* PtAs₂(110) contacted by IrSi(010): r2SCAN+rVV10 with HSE06 band edges (remark: this method failed a lab check: a barrier's change between two metals on one substrate) Schottky barrier height for electrons 0.29 eV
* W on 4H-SiC(0001): r2SCAN with HSE06 band edges (remark: this method failed its lab check) Schottky barrier height for electrons 1.06 eV, Schottky barrier height for holes 2.07 eV; vs measured: W on SiC: Schottky barrier for holes 1.89 eV (p-type, CVD W); W on SiC (4H): Schottky barrier for electrons 1.17 eV ((0001) face, n-type, as-deposited contact, I-V)
* amorphous Si0.9Zr0.1O2 on GaAs: r2SCAN with hybrid band edges (remark: a learned potential made the glass; this method failed its lab check) conduction-band edge of the insulator above that of the semiconductor 3.791 eV, valence-band edge of the semiconductor above that of the insulator 4.368 eV
* BaGeF₆(11-20) contacted by TaNi₂(001): r2SCAN+rVV10 with HSE06 band edges (remark: this method failed a lab check: a barrier's change between two metals on one substrate) Schottky barrier height for electrons 2.12 eV, Schottky barrier height for holes 6.43 eV
* Pnma Ni2Si(101) on Cmcm DyCl3(010): r2SCAN+rVV10 with HSE06 band edges (remark: this method failed a lab check: a barrier's change between two metals on one substrate; 4f levels left out) Schottky barrier height for electrons 0.453 eV, Schottky barrier height for holes 4.33 eV
* Si₂N₂O(010) contacted by ZrNi₃(10-10): r2SCAN+rVV10 with HSE06 band edges (remark: this method failed a lab check: a barrier's change between two metals on one substrate) Schottky barrier height for electrons 3.84 eV, Schottky barrier height for holes 2.81 eV
* NbCr2 on 4H-SiC(0001): r2SCAN with HSE06 band edges (remark: this method failed its lab check) Schottky barrier height for electrons 1.42 eV, Schottky barrier height for holes 1.71 eV
* RuS₂(100) contacted by Fe₃O₄(100): r2SCAN+rVV10 with HSE06 band edges (remark: this method failed a lab check: a barrier's change between two metals on one substrate) Schottky barrier height for electrons 0.00 eV, Schottky barrier height for holes 1.75 eV